DFT results

| compound | space group | method | result | measured |
|---|---|---|---|---|
| Al2S3 | Cc | r²SCAN+rVV10 | density 2.33 g/cm³; cohesive energy 4.59 eV/atom | Al2S3 (P61): cohesive energy 4.59 eV per atom (heats of formation); Al2S3 (wurtzite, P63mc): density 2.55 g/cm³ |
| ScSiO2N | C2/m | r²SCAN | density 3.70 g/cm³; energy above competing phases 130 meV/atom; cohesive energy 6.55 eV/atom | - |